Calculated properties

1. LuTi3Nb2Mn12 (space group Cm, no. 8): r2SCAN density ρ 7.14 g cm⁻³, cohesive energy E_c 3.93 eV/atom, density of states at the Fermi energy 0.83 per eV per atom
2. Ti3CuRh2 (space group P4/mmm, no. 123): r2SCAN density ρ 7.848 g cm⁻³, mean nearest-neighbour (NN) spacing 2.657 Å, lattice parameter a 3.063 Å, lattice parameter c 9.311 Å, average Cu-site bond length (12 nearest neighbors) 2.785 Å
3. glassy GeAsSbTe (atomic ratio Ge:As:Sb:Te = 12:31:22:35): r2SCAN+rVV10 (remark: a learned potential made the glass) density ρ 5.565 g cm⁻³, modulus of elasticity in tension 25.353 GPa, ⟨CN⟩ 2.833, average nearest-neighbor bond length 2.688 Å, ΔE_form 0.069 eV/atom
4. Zn3AsI3 (space group Pm, no. 6): r2SCAN density ρ 4.947 g cm⁻³, mean nearest-neighbour (NN) spacing 2.523 Å, lattice parameter a 7.000 Å, b-axis length 4.221 Å, lattice parameter c 7.404 Å, ∠(a, c) of the conventional cell 90.05 °